Simulation summary

[PBEsol] TlGaAl3O8 in Cm: volume of the conventional unit cell (26 atoms) = 275.8 Å³, volume per atom = 10.61 Å³
[PBEsol] CdZnSi2Sb4 in I-4: unit cell volume = 454.2 Å³, number of atoms in the cell = 16
[EAM (force field)] Mo2Ni in Fm-3m: unit cell volume (Z = 4) = 205.9 Å³
[r2SCAN] Ca2RhF8 in C2/m: cell volume V = 294.9 Å³, number of atoms in the cell = 22